## C4 Hf1 Nb1 Si2 (space group P3m1, no. 156)
rMS-RPBEl results
unit cell volume: 102.2 Å³
number of formula units Z: 1

## La1 Mg3 Sc2 (space group P4/mmm, no. 123)
r2SCAN results
unit cell volume (6 atoms): 154.9 Å³

## Ge1 Ir1 Ru1 Si1 (space group P21, no. 4)
PBEsol results
unit cell volume (Z = 2): 111.4 Å³

## CaAg2Se2 (space group P-3m1)
OFR2 results
unit cell volume: 112.0 Å³
number of atoms in the cell: 5

## Cd1 In8 Ni1 (space group C222, no. 21)
PBEsol results
unit cell volume (20 atoms): 475.7 Å³

## Ni3 Ru1 Si8 (space group Cmmm, no. 65)
PET-OMat-S (machine-learned potential) results
unit cell volume (24 atoms): 331.2 Å³

## BaPbZr2O6 (space group Amm2)
PBEsol results
unit cell volume (Z = 2): 290.5 Å³

## Ba2 Ge1 Si1 Sr2 (space group Imma, no. 74)
MACE-MPA-0 (machine-learned potential) results
unit cell volume: 908.9 Å³
number of formula units Z: 4

## Fe10O11F9 (space group P1)
r2SCAN+U results
unit cell volume (30 atoms): 326.7 Å³

## Fe1 Ni3 Si4 (space group R3, no. 146)
MACE-MPA-0 (machine-learned potential) results
unit cell volume (hexagonal axes): 262.5 Å³
number of formula units Z: 3

## Al4 O15 Sr6 Y2 (space group C2, no. 5)
r2SCAN results
unit cell volume (54 atoms): 775.4 Å³

## In1 Pt2 (space group P63/mmc, no. 194)
r2SCAN results
unit cell volume: 101.5 Å³
number of formula units Z: 2
volume per atom: 16.91 Å³

## T′-La2CuO4 (space group I4/mmm, no. 139)
PET-OMat-S (machine-learned potential) results
unit cell volume (14 atoms): 203.9 Å³

## B1 O2 Rb1 (space group R-3c, no. 167)
vdW-DF2 results
unit cell volume (hexagonal axes): 1212 Å³
number of formula units Z: 18

## Ti3CN2 (space group P-3m1)
GFN1-xTB (tight binding) results
unit cell volume (6 atoms): 56.52 Å³

## B35 FeGe
HSE06 results
unit cell volume: 93.55 Å³
number of formula units Z: 3